Simulation summary

compound  symmetry  system  functional  remark  result  experimental value
beta-silicon nitride  -  (Mg(Si) + Mg(Si)) complex  HSE  the host may rearrange around Mg_Si–Mg_Si(-1)  transition level ε(2-/-) measured from the VBM 1.52 eV; transition level ε(2-/-) measured down from the CBM 4.26 eV  -
monoclinic SrCN₂ (strontium cyanamide)  C2/m  -  r2SCANh  -  formation energy per atom -0.97 eV atom⁻¹  SrCN2 (phase not stated): formation enthalpy = -72.5 kcal/mol (298 K)
RbCu2VS4  Ama2  Si on V's site, in the growth that favours it most  r2SCAN with HSE06 band edges  further charges may be stable  formation energy in the 0 charge state with the Fermi level at the valence band maximum 0.73 eV; formation energy in the -1 charge state with the Fermi level at the valence band maximum 1.53 eV  -
rhombohedral Cd₆S₅Se  R3m  at 1 GPa  r²SCAN  -  hole effective mass (harmonic mean over directions) 0.431 mₑ  -
rhombohedral Au₃Sb₂  R3̄m  -  r²SCAN  -  volume-normalised absorption cross-section of a small spherical particle in water over 400–700 nm 7.2 μm²/μm³; volume-normalised absorption cross-section of a small spherical particle in water over 700–1350 nm 1.8 μm²/μm³  -
UNiPN  P4/nmm  -  r²SCAN  -  magnitude of ms(U) with SOC 0.97 μB  -
triclinic C₂₁N  P1̄  without spin polarization  r2SCAN+rVV10  -  modulus of rigidity 122 GPa; Young's modulus (Y) 293 GPa  -
CePu2O4  Fd-3m  -  r2SCAN+U  -  oxygen electric field gradient (Vzz) -0.44 ×10²¹ V/m²; asymmetry parameter η of the O EFG tensor 0.31; absolute value of eQV_zz/h at the oxygen nucleus 0.271 MHz; position of the highest-frequency peak in the oxygen NQR spectrum 0.080 MHz  -
monoclinic LaAsO₃  P2₁/m  -  r²SCAN  -  lanthanum electric field gradient (Vzz) 7.04 ×10²¹ V/m²; asymmetry parameter η of the La EFG tensor 0.79; absolute value of eQV_zz/h at the lanthanum nucleus 35.1 MHz; position of the highest-frequency peak in the lanthanum NQR spectrum 7.02 MHz; arsenic electric field gradient (Vzz) -26.7 ×10²¹ V/m²; asymmetry parameter η of the As EFG tensor 0.12  -
rhombohedral CaNiCu₂  R3m  -  r²SCAN  -  plasma frequency 5.33 eV; r.m.s. Fermi speed 6.61 ×10⁵ m/s; ρ0 × λ 12.1 ×10⁻¹⁶ Ω m²; ħω_p,min 3.92 eV; largest intraband plasma frequency 5.91 eV; ρλ along the most favorable axis 9.84 ×10⁻¹⁶ Ω m²  -
BaCl2  P-62m  -  r2SCAN+rVV10  -  theoretical density 4.00 g/cm³; decomposition energy ΔEd (compound minus competing phases) -2890 meV per atom; atomization energy per atom 4.64 eV atom⁻¹  BaCl2 (Pnma): density = 3.89 g/cm³ (298 K), cohesive energy = 304.6 kcal/mol
L12 TiAl3  Pm-3m  -0.5% uniaxial strain along [110]  PET-OMAD-S (machine-learned potential)  -  wavenumber of the lowest-lying optical phonon at the Brillouin zone centre (negative if imaginary) 250.4 cm-1  -
monoclinic Na₃Mn₂Br₈  C2/m  -  r2SCAN+U+rVV10  -  dNN(Mn–Br) 2.51 Å; dNN(Na–Br) 2.85 Å  -
monoclinic Na₂Tl₂Cl₇  C2/m  -  HSE  -  computed energy band gap 0.00 eV  -
orthorhombic Y₂Zn₃Al  Fmmm  -  r²SCAN  -  volume-normalised absorption cross-section of a small spherical particle in water over 400–700 nm 25 μm²/μm³; volume-normalised absorption cross-section of a small spherical particle in water over 700–1350 nm 6.6 μm²/μm³  -
tetragonal TaNb₁₄Au  P4/mmm  -  r²SCAN  -  Ta 5d orbital occupancy per atom 3.9; normalized first moment of the occupied Ta 5d projected density of states about EF -1.75 eV; Nb 4d orbital occupancy per atom 4.2; normalized first moment of the occupied Nb 4d projected density of states about EF -1.72 eV; Au 5d orbital occupancy per atom 9.4; normalized first moment of the occupied Au 5d projected density of states about EF -5.58 eV  -